RPBE run on La₃GaO(100) (space group Pm3̄m) (remark: on the La2O side of (100), next to Ga and La) finished: barrier to splitting adsorbed N2 in RPBE = 0.89 eV, energy of N2's fragments side by side in RPBE = -2.79 eV
RPBE run on Sc₂Co₃Ga(0001) (space group P6₃/mmc) (remark: on the second side of (0001), next to Co and Sc) finished: barrier to splitting adsorbed N2 in RPBE = 0.50 eV, energy of N2's fragments side by side in RPBE = -1.80 eV